Simulation summary

Ta4CuC3 (P63/mmc); r²SCAN; conventional cell volume (16 atoms) 199.2 Å³
Sc<sub>3</sub>HfSi<sub>8</sub> (Pmm2); r²SCAN; conventional cell volume (Z = 1) 199.8 Å³
Sc<sub>3</sub>AlN<sub>4</sub> (I4/mmm); HSE; conventional cell volume (16 atoms) 171.1 Å³; volume per atom 10.69 Å³
LiTaPtZn (F-43m); r²SCAN; conventional cell volume (Z = 4) 230.9 Å³
Sc<sub>4</sub>Sn<sub>7</sub>Sb<sub>4</sub>S<sub>24</sub> (C2/m); HSE06+D3; conventional cell volume 1914 Å³; number of atoms in the cell 78
SrFe<sub>7</sub>Sc<sub>15</sub>InS<sub>32</sub> (Cm); r²SCAN; conventional cell volume (Z = 2) 2372 Å³
Sc<sub>3</sub>HfCu<sub>2</sub> (P4/mmm); HSE; conventional cell volume 116.8 Å³; number of atoms in the cell 6
Na<sub>4</sub>Li<sub>8</sub>Sn<sub>3</sub>Sb (Pm-3m); r²SCAN; conventional cell volume (Z = 1) 324.6 Å³
Sr<sub>2</sub>ZnP<sub>2</sub> (I4/mmm); r²SCAN; conventional cell volume (10 atoms) 296.4 Å³
V<sub>4</sub>InC<sub>3</sub> (P6<sub>3</sub>/mmc); GGA-PBE; conventional cell volume (Z = 2) 177.8 Å³
Sc<sub>2</sub>GeS (R-3m); GGA-PBEsol; conventional cell volume (hexagonal axes) 224.2 Å³; number of atoms in the cell 12; volume per atom 18.68 Å³
B82-Zr<sub>2</sub>Al; revTPSS; conventional cell volume 121.1 Å³; number of formula units Z 2
Fe2Co3Ni3 (Pmmm); SevenNet-0 (machine-learned potential); conventional cell volume 87.78 Å³; number of formula units Z 1
SiO<sub>2</sub> (Ima2); Vashishta (force field); conventional cell volume (24 atoms) 411.0 Å³
Nb<sub>5</sub>Rh<sub>4</sub>Cu (P4/mmm); r²SCAN; conventional cell volume 154.9 Å³; number of formula units Z 1
ReO3-type WO<sub>3</sub>; r²SCAN; conventional cell volume 55.21 Å³; number of atoms in the cell 4
NiCu<sub>5</sub> (P-6m2); vdW-DF-cx; conventional cell volume 67.66 Å³; number of formula units Z 1
HgZnTe2 (P3m1); GGA-PBE; conventional cell volume (4 atoms) 132.5 Å³
V<sub>5</sub>Ge (P4<sub>2</sub>/mmc); revTPSS; conventional cell volume 315.1 Å³; number of formula units Z 4
Sc<sub>2</sub>Ga<sub>2</sub>SiO<sub>8</sub> (C2/m); SevenNet-0 (machine-learned potential); conventional cell volume 285.5 Å³; number of formula units Z 2; volume per atom 10.98 Å³
LiBa<sub>2</sub>NTe (P4/mmm); r²SCAN; conventional cell volume 138.3 Å³; number of atoms in the cell 5; volume per atom 27.66 Å³
Sr<sub>3</sub>PBr<sub>3</sub> (I4<sub>1</sub>32); r2SCAN+rVV10; conventional cell volume (56 atoms) 1897 Å³
ZrSiO<sub>4</sub> (I4<sub>1</sub>/amd); rigid-ion Morse (force field); conventional cell volume 262.0 Å³; number of formula units Z 4; volume per atom 10.92 Å³
Zn<sub>5</sub>Re<sub>2</sub>N<sub>8</sub> (P-42m); r²SCAN; conventional cell volume (Z = 1) 191.0 Å³; volume per atom 12.73 Å³